- Cu3PS4 (space group Pmn21): an optimally tuned hybrid (PBE-based, with a spin-orbit correction) computed E_g^dir − E_g (optimally tuned hybrid) 0.08 eV